First-principles data

AlGa₂Cu₂ (space group Pmmn)
functional: r²SCAN
energy above hull: 35 meV/atom
cohesive energy: 3.53 eV/atom
states at Fermi level: 0.20 per eV per atom
unenhanced Sommerfeld coefficient: 2.40 mJ/(mol K²)
density: 6.66 g/cm³

CaAu2Sn2 (space group C2/m)
functional: r²SCAN
energy above hull: 31 meV/atom
cohesive energy: 3.59 eV/atom
states at Fermi level: 0.35 per eV per atom
unenhanced Sommerfeld coefficient: 4.15 mJ/(mol K²)
density: 9.12 g/cm³
formation energy with spin-orbit coupling: -0.516 eV/atom

GaIr₂Y₅ (space group I4/mcm)
functional: r²SCAN
energy above hull: 33 meV/atom
cohesive energy: 5.44 eV/atom
states at Fermi level: 0.86 per eV per atom
unenhanced Sommerfeld coefficient: 16.16 mJ/(mol K²)
density: 7.60 g/cm³
formation energy with spin-orbit coupling: -0.726 eV/atom

PdCeGeH (space group P4/nmm)
functional: r²SCAN
energy above hull: 8 meV/atom
cohesive energy: 4.38 eV/atom
states at Fermi level: 0.61 per eV per atom
unenhanced Sommerfeld coefficient: 5.72 mJ/(mol K²)
density: 7.95 g/cm³

GaMnDy (space group P6̄2m)
functional: r²SCAN
energy above hull: 0.0 meV/atom
states at Fermi level: 0.42 per eV per atom
unenhanced Sommerfeld coefficient: 2.97 mJ/(mol K²)
density: 7.81 g/cm³
net moment without 4f moments: 0.00 μB per formula unit

RhPtGa3 (space group Immm)
functional: r²SCAN
energy above hull: 88 meV/atom
cohesive energy: 4.51 eV/atom
states at Fermi level: 0.30 per eV per atom
unenhanced Sommerfeld coefficient: 3.55 mJ/(mol K²)
density: 10.75 g/cm³
formation energy with spin-orbit coupling: -0.570 eV/atom

Pt₁₂ZrY₃ (space group P4/mmm)
functional: r²SCAN
energy above hull: 1 meV/atom
cohesive energy: 6.47 eV/atom
states at Fermi level: 0.59 per eV per atom
unenhanced Sommerfeld coefficient: 22.4 mJ/(mol K²)
density: 16.53 g/cm³
formation energy with spin-orbit coupling: -1.039 eV/atom

Ga₃RuSc₃Ge₂ (space group P6̄2m)
functional: r²SCAN
energy above hull: 0.0 meV/atom
cohesive energy: 4.62 eV/atom
states at Fermi level: 0.25 per eV per atom
unenhanced Sommerfeld coefficient: 5.22 mJ/(mol K²)
density: 6.28 g/cm³

TiWB (space group Fmmm)
functional: r²SCAN
energy above hull: 80 meV/atom
cohesive energy: 6.82 eV/atom
states at Fermi level: 0.60 per eV per atom
unenhanced Sommerfeld coefficient: 4.23 mJ/(mol K²)
density: 10.99 g/cm³
formation energy with spin-orbit coupling: -0.524 eV/atom

Pt₄Y₃Ca (space group I4/mmm)
functional: r²SCAN
energy above hull: 51 meV/atom
cohesive energy: 5.86 eV/atom
states at Fermi level: 0.45 per eV per atom
unenhanced Sommerfeld coefficient: 8.48 mJ/(mol K²)
density: 10.75 g/cm³
formation energy with spin-orbit coupling: -1.165 eV/atom

Pd₃NiTi₂HfAs₄ (space group Pm)
functional: r²SCAN
energy above hull: 32 meV/atom
cohesive energy: 4.78 eV/atom
states at Fermi level: 0.15 per eV per atom
unenhanced Sommerfeld coefficient: 3.8 mJ/(mol K²)
density: 8.69 g/cm³
formation energy with spin-orbit coupling: -0.763 eV/atom

CaMg6Si2 (space group P4/mmm)
functional: r²SCAN
energy above hull: 66 meV/atom
cohesive energy: 2.58 eV/atom
states at Fermi level: 0.37 per eV per atom
unenhanced Sommerfeld coefficient: 7.83 mJ/(mol K²)
density: 2.04 g/cm³